According to r²SCAN, Ca2MgIr3 (P63/mmc) (remark: the magnetic order is undecided) has a net magnetic moment of 0.49 μB per formula unit. At the r²SCAN level, LaY2Mg2 (I4/mmm) (remark: the magnetic order is undecided) shows a net magnetic moment of 0.7 μB per formula unit. According to r²SCAN+rVV10, Mn5PtAs2 (P-4m2) (remark: the magnetic order is undecided) has a net magnetic moment of 0.00 μB per formula unit. According to r²SCAN, Sm2Ru (Pnma) (remark: 4f moments left out) has a net magnetic moment of 0.00 μB per formula unit. According to PBE, CeCo3B2 (P6/mmm) has a net magnetic moment of 0.00 μB per formula unit. According to r²SCAN, MnCoNi2 (Pmmm) (remark: not the ground state) has a net magnetic moment of 6.74 μB per formula unit. According to r²SCAN+rVV10, Bi2Sb2Te3Se3 (R3m) has a net magnetic moment of 0.00 μB per formula unit. According to r²SCAN, Ba2YFe3O8 (P4/mmm) has a net magnetic moment of 0.00 μB per formula unit.